| Crystal | Symmetry | Theory | Remark | Result |
|---|---|---|---|---|
| W2GeSi | P-6m2, No. 187 | revPBE | - | volume of the unit cell 63.02 Å³; number of atoms in the cell 4 |
| SnSi4Ge2C | Pm, No. 6 | DFT (PBEsol) | - | volume of the unit cell 154.3 Å³; number of formula units Z 1; volume per atom 19.28 Å³ |
| CaCo2Zn3 | P6/mmm, No. 191 | DFT (r2SCAN) | - | volume of the unit cell 96.24 Å³; number of formula units Z 1 |
| HfZrTi2O8 | C222, No. 21 | PET-OMat-S (machine-learned potential) | - | volume of the unit cell (24 atoms) 313.1 Å³ |
| KRb3Ag2Sb2 | Pm, No. 6 | DFT (r2SCAN) | - | volume of the unit cell 297.1 Å³; number of formula units Z 1 |
| HfTi2AlC4 | Pmmm, No. 47 | PET-OMAD-S (machine-learned potential) | - | volume of the unit cell 84.31 Å³; number of formula units Z 1 |
| Co | Im-3m, No. 229 | DFT (PBE) | - | volume of the unit cell 22.10 Å³; number of atoms in the cell 2; volume per atom 11.05 Å³ |
| Cu2Al | Cmc21, No. 36 | DFT (PBEsol) | - | volume of the unit cell 152.3 Å³; number of formula units Z 4; volume per atom 12.69 Å³ |
| ScP | P-6m2 | CHGNet 0.3.0 (machine-learned potential) | - | volume of the unit cell 39.85 Å³; number of formula units Z 1 |
| InSbO2 | R-3m, No. 166 | DFT (PBE) | - | volume of the unit cell (hexagonal axes) 209.6 Å³; number of formula units Z 3 |
| NbWS3Se | P3m1, No. 156 | GFN1-xTB (tight binding) | doubtful: it relaxed to a cell whose proportions differ from the given one's by over 8% | volume of the unit cell (12 atoms) 204.3 Å³; volume per atom 17.02 Å³ |
| AgCd | Pm-3m, No. 221 | DFT (r2SCAN) | - | volume of the unit cell (2 atoms) 37.56 Å³; volume per atom 18.78 Å³ |